{"formula": "RuAl (ruthenium aluminide)", "sg": "P4/mmm", "xc": "DFT-LDA", "unit cell volume [Å³]": 25.88, "number of formula units Z": 1}
{"formula": "MgTa2B4C", "sg": "P63/mmc", "xc": "r2SCAN meta-GGA", "cell volume V (16 atoms) [Å³]": 157.0}
{"formula": "Y2Pt9Sb", "sg": "P4/mmm", "xc": "r2SCAN meta-GGA", "unit-cell volume (12 atoms) [Å³]": 203.8, "volume per atom [Å³]": 16.98}
{"formula": "MgZn2O3", "sg": "Cmc21", "xc": "r²SCAN+rVV10", "unit-cell volume [Å³]": 281.0, "number of atoms in the cell": 24, "volume per atom [Å³]": 11.71}
{"formula": "Sc4IrCo2", "sg": "R-3m", "xc": "DFT (PBEsol)", "unit cell volume (hexagonal axes, Z = 3) [Å³]": 355.1}
{"formula": "MgNi4P2", "sg": "R-3m", "xc": "r2SCAN meta-GGA", "unit cell volume (hexagonal axes, 21 atoms) [Å³]": 262.9}
{"formula": "SrPb2Bi", "sg": "P4/mmm", "xc": "DFT (PBEsol)", "volume of the conventional unit cell [Å³]": 122.3, "number of atoms in the cell": 4}
{"formula": "URhPtGaGe", "sg": "P4/nmm", "xc": "r2SCAN meta-GGA", "volume of the unit cell (Z = 2) [Å³]": 182.2}